Task: estimate the r2SCAN+rVV10 result for RhTe6Cl3 [R-3c].
Answer: unit cell volume (hexagonal axes, Z = 6) 1742 Å³

Q: What does r2SCAN+D3(BJ) give for SrSi (strontium monosilicide) [R-3m]?
A: The unit cell volume (hexagonal axes) is 360.5 Å³ and the number of atoms in the cell is 12.